Calculated properties

Crystal & Functional & Remark & Density of the insulating layer [g cm⁻³] & ion-clamped dielectric constant of the insulator \\
\hline
amorphous HfN0.19O1.71 gate dielectric on monolayer tungsten disulfide & r2SCAN & a learned potential made the glass; this method failed its lab check & 9.211 & 4.431 \\